Calculated properties

rVV10 run on CeVO4 in I41/amd finished: spin moment of Ce = 0.74 μB